DFT results

Lu2CoTcO6 (space group P21/m) by r2SCAN => net magnetic moment μ 0.0 μB/atom
tetragonal NaSH (space group P4mm, tetragonal) by r2SCAN+rVV10 => net magnetic moment μ 0.0 μB/atom
monoclinic LuCs2F5 (space group Cm, monoclinic) by r2SCAN => net magnetic moment μ 0.0 μB/atom
tetragonal Ru4LaKP4 (space group P4/mmm, tetragonal) by r2SCAN => net magnetic moment μ 0.0 μB/atom